compound & theory & max. principal BEC of W [e] \\
\hline
monoclinic nickel tungsten oxide & derived from Berry phases for the Born charges (r2SCAN+U) & 7.93 \\